{"formula": "NiAs-type TiS", "xc": "HSE06", "volume of the conventional unit cell [Å³]": 57.64, "number of formula units Z": 2, "volume per atom [Å³]": 14.41}
{"formula": "Li₂MgSn", "sg": "P4/mmm, tetragonal", "xc": "PBE+D3(BJ)", "volume of the unit cell [Å³]": 72.66, "number of atoms in the cell": 4}
{"formula": "CaPdRuSi₂", "sg": "I4̄m2, tetragonal", "xc": "r2SCAN-L", "conventional cell volume [Å³]": 170.2, "number of formula units Z": 2, "volume per atom [Å³]": 17.02}
{"formula": "MgZnS₂", "sg": "R3̄m, rhombohedral", "xc": "LDA", "conventional cell volume (hexagonal axes) [Å³]": 260.2, "number of formula units Z": 3}
{"formula": "MgMn3Ru3P4", "sg": "P-6m2", "xc": "r²SCAN", "unit cell volume (Z = 1) [Å³]": 148.8, "volume per atom [Å³]": 13.53}
{"formula": "PdAuSb", "sg": "I4mm, tetragonal", "xc": "r²SCAN", "unit-cell volume (6 atoms) [Å³]": 112.6, "volume per atom [Å³]": 18.77}
{"formula": "SiC", "sg": "Ama2", "xc": "PET-OMat-S (machine-learned potential)", "cell volume V (16 atoms) [Å³]": 180.5}
{"formula": "alpha-V₂O₅", "xc": "r²SCAN", "unit cell volume (Z = 2) [Å³]": 178.4, "volume per atom [Å³]": 12.74}
{"formula": "Pd8Cu3", "sg": "C2/m", "xc": "PET-OMat-S (machine-learned potential)", "unit cell volume (Z = 2) [Å³]": 317.8}
{"formula": "BaAu", "sg": "Fm3̄m, cubic", "xc": "r²SCAN", "unit-cell volume [Å³]": 294.5, "number of atoms in the cell": 8}
{"formula": "TiFe₂Pd₆", "sg": "Fmmm, orthorhombic", "xc": "r²SCAN", "unit cell volume [Å³]": 526.7, "number of formula units Z": 4}
{"formula": "TiSnS₃Se", "sg": "Imm2, orthorhombic", "xc": "r²SCAN", "cell volume V (24 atoms) [Å³]": 551.1}
{"formula": "YZr₂Te₃", "sg": "P6̄m2, hexagonal", "xc": "r2SCAN+rVV10", "unit cell volume (Z = 1) [Å³]": 153.7}
{"formula": "W₂Ti₂Si₃Ge", "sg": "Pm, monoclinic", "xc": "r²SCAN", "unit cell volume [Å³]": 120.6, "number of formula units Z": 1}
{"formula": "TiGe₂O₆", "sg": "C2, monoclinic", "xc": "PBE", "conventional cell volume (18 atoms) [Å³]": 289.9}
{"formula": "Tl₂PtCl₆", "sg": "Fm3̄m, cubic", "xc": "r2SCAN+rVV10", "cell volume V [Å³]": 912.2, "number of formula units Z": 4, "volume per atom [Å³]": 25.34}
{"formula": "ordered Si₀.₅Ge₀.₅", "sg": "Imm2, orthorhombic", "xc": "PBE", "unit cell volume [Å³]": 263.6, "number of atoms in the cell": 12}
{"formula": "Nb₂O₃", "sg": "C2/c, monoclinic", "xc": "SevenNet-l3i5 (machine-learned potential)", "volume of the unit cell [Å³]": 232.1, "number of formula units Z": 4}
{"formula": "Cs2PbSe2", "sg": "Pm", "xc": "PBE", "conventional cell volume (5 atoms) [Å³]": 229.1}
{"formula": "Zr₂PdSi₂", "sg": "Immm, orthorhombic", "xc": "SevenNet-0 (machine-learned potential)", "unit cell volume (10 atoms) [Å³]": 171.7}
{"formula": "PtRhCu6", "sg": "P4/mmm", "xc": "MACE-MPA-0 (machine-learned potential)", "conventional cell volume (8 atoms) [Å³]": 102.7}
{"formula": "TiWCu", "sg": "P4/nmm, tetragonal", "xc": "EAM (force field)", "volume of the conventional unit cell [Å³]": 92.13, "number of atoms in the cell": 6}
{"formula": "CaSnZn₂O₄", "sg": "Pmm2, orthorhombic", "xc": "SOGGA", "volume of the unit cell [Å³]": 126.1, "number of formula units Z": 1, "volume per atom [Å³]": 15.76}
{"formula": "AgInSTe", "sg": "Cc, monoclinic", "xc": "r²SCAN", "volume of the conventional unit cell (16 atoms) [Å³]": 462.8}
{"formula": "filled skutterudite CeFe4P12", "sg": "Im-3", "xc": "PBE+U", "cell volume (Z = 2) [Å³]": 473.3, "volume per atom [Å³]": 13.92}
{"formula": "BaAgGe₃", "sg": "Fmm2, orthorhombic", "xc": "r²SCAN", "cell volume V [Å³]": 460.7, "number of formula units Z": 4, "volume per atom [Å³]": 23.04}
{"formula": "PbSi₄C₄Sn", "sg": "P3m1, trigonal", "xc": "rev-vdW-DF2", "unit cell volume [Å³]": 149.3, "number of atoms in the cell": 10}
{"formula": "layered LiNbO₂", "xc": "LDA", "unit cell volume [Å³]": 73.65, "number of formula units Z": 2}
{"formula": "Cr₄Ga", "sg": "I4/m, tetragonal", "xc": "r²SCAN", "volume of the unit cell (Z = 2) [Å³]": 117.1}
{"formula": "Cu₃TaSe₂S₂", "sg": "Cmm2, orthorhombic", "xc": "PBEsol", "cell volume V (Z = 2) [Å³]": 332.9, "volume per atom [Å³]": 20.81}
{"formula": "ICl", "sg": "P2₁/c, monoclinic", "xc": "r2SCAN+rVV10", "unit cell volume (16 atoms) [Å³]": 532.0}
{"formula": "rock salt GeS", "xc": "WC", "unit cell volume [Å³]": 153.1, "number of formula units Z": 4}